## NiCo$_6$La$_{12}$ (Im$\bar{3}$)
DFT (r2SCAN) results
unit cell volume: 1015 Å³
number of formula units Z: 2

## SnSSe (C2/m)
PET-MAD-S 1.6+D3(BJ) (machine-learned potential) results
unit cell volume: 295.6 Å³
number of atoms in the cell: 12

## ordered Hf$_{0.5}$Zr$_{0.5}$Se$_5$ (Amm2)
PET-OMAD-S+D3(BJ) (machine-learned potential) results
unit cell volume (24 atoms): 562.5 Å³

## Pd$_2$AgRb$_3$F$_9$ (P$\bar{3}$m1)
DFT (r2SCAN) results
unit cell volume (15 atoms): 241.8 Å³

## CsTi3Si2O(PO4)6 (C2/c)
r²SCAN+U results
unit cell volume (148 atoms): 2066 Å³

## γ-Si3N4 (Fd-3m)
TM results
unit cell volume: 462.7 Å³
number of atoms in the cell: 56

## SnMg$_3$Se$_2$Te$_2$ (Pmmm)
PET-OMAD-S (machine-learned potential) results
unit cell volume: 196.6 Å³
number of atoms in the cell: 8
volume per atom: 24.57 Å³

## Ga$_2$AuPtSr (P4/nmm)
DFT (r2SCAN) results
unit cell volume (10 atoms): 206.0 Å³